DFT results

formula; symmetry; case; method; remark; result
Ti₂Pt₂GaSb; I4̄2d; electron carriers; r2SCAN + spin-orbit coupling; The undoped crystal's own electrons and holes change the coefficient by 10 μV/K or more up to 10¹⁹ per cm³ at 900 K, and the second set's often at heavier doping and lower temperature too. Those values hang on the gap, and on giving electrons and holes the same relaxation time. HSE06 gives these bands a gap of 1.34 eV; "maximum power factor divided by relaxation time at room temperature 9.8 ×10¹⁰ W/(m K² s); maximum power factor divided by relaxation time at 600 K 23 ×10¹⁰ W/(m K² s); maximum power factor divided by relaxation time at 900 K 33 ×10¹⁰ W/(m K² s)"
Sr₂RuO₅; Pnma; -; r²SCAN; -; "electron effective mass for density of states calculations 12 m0; conduction band effective density of states Nc at room temperature 1.1e+21 cm⁻³; ΔE to next CB (same spin) 0.00 eV; hole effective mass mp* 8.2 m0; valence band DOS mass 6.4 m0; valence-band effective DOS at room temperature 4.1e+20 cm⁻³"
MgZn₃O₄; P4̄3m; -; GGA-PBEsol; -; cell volume per atom 11.8 Å³ per atom
C6H3B3F9K3; P-1; -; r²SCAN; -; Eg (r2SCAN, no SOC) 4.98 eV
In₂Ge₂O₇(110) (C2/m) contacted by Ti₂AlC(0001) (P6₃/mmc); -; -; r2SCAN+rVV10 with HSE06 band edges; this method failed a lab check: a barrier's change between two metals on one substrate; "electron injection barrier -0.37 eV; hole injection barrier 4.24 eV"
rutile-type CoF₂; -; (110) face; r²SCAN; -; surface energy 0.70 J m⁻²
Hf₃RhCo₂; P4/mmm; neutral Co antisite on the Hf site (8-fold site), periodic cell with 24 atoms; r²SCAN; -; "mean density of states in a window of roughly ±0.4 eV centred on EF 0.512 states/eV per atom; spin polarization near EF 42.77 %; total spin magnetic moment of the cell 11.76 μB; max. atomic spin moment ms 2.216 μB"
CH₅NO₂; Pc; 2 GPa; HSE06+BSE; -; "binding energy Eb of the lowest-energy direct exciton 3.355 eV; refractive index n at 589 nm with electron-hole interaction 1.631"
LiSmP₄O₁₂; C2/c; -; r²SCAN; -; "frequency of the highest phonon mode 1343 1/cm; maximum ωLO(Γ) 1335 1/cm; mean phonon frequency 528 1/cm; ΘD from the first moment of the phonon DOS 1014 K; largest frequency gap in the phonon band structure 106 1/cm; phonon zero-point energy EZP 98.3 meV/atom"
Tl₄ScBr₇; C2/m; -; r2SCAN+rVV10; -; energy separation between the two highest valence bands 0.18 eV
Sc2VIr5B2; P4/mbm; -; r²SCAN; -; "relative change in magnetic moment per unit volumetric strain, (dM/M)/(dV/V) 1.32; B 251 GPa"
interface of In₀.₅₆₂₅Al₀.₄₃₇₅As₀.₁₂₅P₀.₂₅Sb₀.₆₂₅ with In₀.₃₁₂₅Al₀.₆₈₇₅P₀.₃₁₂₅Sb₀.₆₈₇₅, pseudomorphic on GaSb(001); -; -; HSE06 + spin-orbit coupling; -; "valence band offset ΔEv (positive if lower in In₀.₃₁₂₅Al₀.₆₈₇₅P₀.₃₁₂₅Sb₀.₆₈₇₅) 0.028 eV; theoretical bandgap of In₀.₅₆₂₅Al₀.₄₃₇₅As₀.₁₂₅P₀.₂₅Sb₀.₆₂₅ 1.051 eV; theoretical bandgap of In₀.₃₁₂₅Al₀.₆₈₇₅P₀.₃₁₂₅Sb₀.₆₈₇₅ 1.275 eV"